Simulation summary

Formula & Space group & Method & Result \\
\hline
Sc$_{3}$MgZr$_{2}$ & P4/mmm, No. 123 & r²SCAN & mean Bader basin volume (Sc) 16.0 Å³; mean Bader basin volume (Mg) 26.9 Å³; mean Bader basin volume (Zr) 33.8 Å³ \\
Cs$_{2}$LiTiF$_{6}$ & C2/m, No. 12 & r²SCAN+U & mean Bader basin volume (Cs) 34.5 Å³; mean Bader basin volume (Li) 2.9 Å³; mean Bader basin volume (Ti) 7.9 Å³; mean Bader basin volume (F) 15.9 Å³ \\
CaLa$_{2}$Ni$_{3}$Pt$_{6}$ & R$\bar{3}$m, No. 166 & r²SCAN & mean Bader basin volume (Ca) 13.4 Å³; mean Bader basin volume (La) 19.4 Å³; mean Bader basin volume (Ni) 12.9 Å³; mean Bader basin volume (Pt) 20.5 Å³ \\
YZnAl$_{2}$ & Cmcm, No. 63 & r²SCAN & mean Bader basin volume (Y) 16.8 Å³; mean Bader basin volume (Zn) 24.4 Å³; mean Bader basin volume (Al) 17.8 Å³ \\